First-principles data

compound; space group; case; theory; remark; highest stable charge state [e]; q_min (most negative stable charge) [e]
carbon; Fd-3m; substitutional Al impurity neighboring a substitutional Al impurity; HSE06; shallow levels aren't counted; 1; -2
rutile (titanium(IV) oxide); -; substitutional Al on the Ti site neighboring an O vacancy; HSE06; "sensitive to the host's soft mode; shallow levels aren't counted"; 2; 0